* face-centered cubic hafnium: PBEsol density of states within about 0.4 eV of the Fermi energy 1.397 states/eV per atom